With DFT (PBEsol), we obtain for Co$_6$NbNi$_5$ (space group Cmmm, No. 65) (remark: another spin order may be lower) a total spin moment of 9.90 μB/formula unit.
With r²SCAN+rVV10, we obtain for AgLa$_3$O (space group Cmcm, No. 63) a total magnetic moment of 0.00 μB/formula unit.
Calculations on O$_{16}$Si$_3$W$_4$ (space group P$\bar{4}$, No. 81) with r²SCAN+U (remark: the magnetic order is undecided) yield a net moment of 4.00 μB/formula unit.
Calculations on Ca$_2$Pd$_2$Si (space group C2/c, No. 15) with r²SCAN+rVV10 yield a total spin moment of 0.00 μB/formula unit.
Calculations on Be$_4$MgS$_2$Se$_3$ (space group Cmc2$_1$, No. 36) with r²SCAN+rVV10 yield a net magnetic moment of 0.00 μB per formula unit.
Calculations on TiW2CrN4 (space group P-6m2) with v2-sregTM (remark: doubtful; another spin order may be lower) yield a magnetic moment per formula unit of 1.82 μB.
With r2SCAN meta-GGA, we obtain for Co$_3$MnNb$_2$ (space group P6$_3$/mmc, No. 194) a net magnetic moment of 0.00 μB per formula unit.
Calculations on Ag$_3$AsO$_4$ (space group P$\bar{4}$3n, No. 218) with HSE06 hybrid DFT yield a magnetic moment of 0.00 μB per formula unit.
With r²SCAN+U, we obtain for CoMg$_2$NpO$_6$ (space group R3, No. 146) a magnetic moment per formula unit of 4.0 μB.
With r²SCAN+D4, we obtain for Ge$_3$H$_2$I$_2$Si$_2$ (space group P$\bar{3}$m1, No. 164) a magnetic moment of 0.00 μB/formula unit.
With DFT (PBE), we obtain for Na$_2$O$_4$S (space group I$\bar{4}$2d, No. 122) a magnetic moment of 0.00 μB/formula unit.
Calculations on CaMnN$_2$ (space group Fdd2, No. 43) with r2SCAN meta-GGA yield a magnetic moment of 3.0 μB per formula unit.
With r²SCAN+U, we obtain for CrF$_4$Tl (space group C2/c, No. 15) a magnetic moment of 0.00 μB/formula unit.
With vdW-DF-cx, we obtain for Mg2Sc3Ni2 (space group Cmmm) a net moment of 0.00 μB/formula unit.
With r2SCAN meta-GGA, we obtain for MnO$_3$Sb (space group P6$_3$/mmc, No. 194) (remark: another spin order may be lower) a total spin moment of 4.00 μB per formula unit.
Calculations on O$_8$Tl$_3$V$_4$ (space group Pmmn, No. 59) with PBE+U (remark: another spin order may be lower) yield a magnetic moment per formula unit of 6.0 μB.
With r2SCAN meta-GGA, we obtain for Pt$_3$Re (space group R$\bar{3}$m, No. 166) a net magnetic moment of 0.00 μB per formula unit.
With HSE06 hybrid DFT, we obtain for HfO$_8$Ti$_3$ (space group P2, No. 3) a M$_{tot}$ per f.u. of 0.00 Bohr magnetons.
Calculations on As$_2$C$_2$Th$_3$Y (space group C2, No. 5) with r2SCAN meta-GGA yield a M$_{tot}$ per f.u. of 0.00 Bohr magnetons.
Calculations on Al$_2$CuNi (space group P4/mmm, No. 123) with r2SCAN meta-GGA yield a magnetic moment per formula unit of 0.00 μB.
Calculations on FeInO$_3$ (space group R32, No. 155) with PBEsol0 yield a total spin moment of 0.00 μB per formula unit.
Calculations on CuLa$_{12}$Ni$_{23}$Rh$_{36}$ (space group P$\bar{6}$m2, No. 187) with r2SCAN meta-GGA yield a M$_{tot}$ per f.u. of 0.00 Bohr magnetons.
With DFT (PBEsol), we obtain for Al$_7$Fe$_2$Mn$_2$ (space group C2/m, No. 12) (remark: another spin order may be lower) a magnetic moment of 0.73 μB per formula unit.
With r2SCAN meta-GGA, we obtain for argyrodite-type Ag$_7$AsS$_6$ a magnetic moment of 0.00 μB/formula unit.
Calculations on BRhTa (space group Cmcm, No. 63) with r2SCAN meta-GGA (remark: the magnetic order is undecided) yield a total magnetic moment per formula unit of 0.10 μB.
With WC, we obtain for MnO$_6$Se$_2$ (space group P2$_1$/c, No. 14) a total magnetic moment of 3.00 μB/formula unit.
Calculations on Hg3SiTe2F6 (space group P-3m1) with r²SCAN+D4 yield a net magnetic moment of 0.00 μB/formula unit.
With r2SCAN meta-GGA, we obtain for BiO$_3$Sc (space group Pca2$_1$, No. 29) a net moment of 0.00 μB/formula unit.
Calculations on Ni$_3$S$_8$V$_3$ (space group Cm, No. 8) with r2SCAN meta-GGA (remark: the magnetic order is undecided) yield a total magnetic moment of 3.00 μB/formula unit.
Calculations on MgSe$_4$Zn$_3$ (space group P$\bar{4}$3m, No. 215) with r2SCAN meta-GGA yield a total magnetic moment of 0.00 μB per formula unit.
With r2SCAN meta-GGA, we obtain for Ba$_4$O$_{12}$TeZr$_3$ (space group Im$\bar{3}$m, No. 229) a magnetic moment per formula unit of 0.00 μB.
Calculations on Al$_6$O$_{12}$W (space group P1, No. 1) with HSE06 hybrid DFT yield a total magnetic moment per formula unit of 0.00 μB.